| crystal | space group | functional | remark | result |
|---|---|---|---|---|
| C12H6N2S4 | P2_1/c | r²SCAN+rVV10 shifted to the HSE06 gap | - | theoretical E_onset − Eg 0.02 eV; threshold energy for direct absorption of 10 per micrometer 2.48 eV; coefficient of direct absorption for 589 nm light 0.00 per μm |
| K2SnP2 | Ibam | r²SCAN+rVV10 shifted to the HSE06 gap | - | theoretical E_onset − Eg 0.33 eV; threshold energy for direct absorption of 10 per micrometer 2.82 eV; coefficient of direct absorption for 589 nm light 0.00 per μm; ideal solar cell efficiency for a 0.5 μm thick absorber with direct absorption only 11.3 % |
| Mn3(P2O7)2 | P1 | r²SCAN+U shifted to the HSE06 gap | - | theoretical E_onset − Eg 0.01 eV; threshold energy for direct absorption of 10 per micrometer 1.48 eV; coefficient of direct absorption for 589 nm light 3.3 per μm; ideal solar cell efficiency for a 0.5 μm thick absorber with direct absorption only 31.3 % |
| LaAuOTe | Cmme | r²SCAN shifted to the HSE06 gap | - | theoretical E_onset − Eg 1.02 eV; threshold energy for direct absorption of 10 per micrometer 2.68 eV; coefficient of direct absorption for 589 nm light 0.58 per μm; ideal solar cell efficiency for a 0.5 μm thick absorber with direct absorption only 10.3 % |
| BaGa2SnSe6 | C2/c | r²SCAN+rVV10 shifted to the HSE06 gap | - | theoretical E_onset − Eg 0.06 eV; threshold energy for direct absorption of 10 per micrometer 2.39 eV; coefficient of direct absorption for 589 nm light 3.8 per μm; ideal solar cell efficiency for a 0.5 μm thick absorber with direct absorption only 29.0 % |
| ErZnAsO | P4/nmm | r²SCAN shifted to the HSE06 gap | 4f levels left out | theoretical E_onset − Eg 0.64 eV; threshold energy for direct absorption of 10 per micrometer 2.89 eV; coefficient of direct absorption for 589 nm light 0.074 per μm; ideal solar cell efficiency for a 0.5 μm thick absorber with direct absorption only 10.7 % |